compound & space group & theory & result \\
\hline
rubidium copper trichloride & Pbcn & r2SCAN+rVV10 & unit cell volume (20 atoms) 493.2 Å³; volume per atom 24.66 Å³ \\
Sc$_3$MgPtP$_5$ & P3m1 & r2SCAN+rVV10 & volume of the unit cell (Z = 1) 180.2 Å³; volume per atom 18.02 Å³ \\
MnPd$_4$Au$_2$ & P1 & DFT (r2SCAN) & unit cell volume (14 atoms) 219.1 Å³ \\
Li$_2$CuPS$_4$ & Pc & PET-MAD-S 1.6 (machine-learned potential) & unit cell volume 299.7 Å³; number of atoms in the cell 16 \\
U$_2$PtC$_2$ & I4/mmm & DFT (r2SCAN) & unit cell volume 158.7 Å³; number of atoms in the cell 10 \\
Pd3CuSn2 & P4/mmm & hybrid DFT (HSE06) & cell volume 99.46 Å³; number of atoms in the cell 6 \\
Tm5Co2Au & I4/mcm & DFT (r2SCAN) & unit cell volume (32 atoms) 703.4 Å³ \\
Zr$_3$S$_5$Te & P3m1 & rev-vdW-DF2 & unit cell volume (9 atoms) 212.0 Å³ \\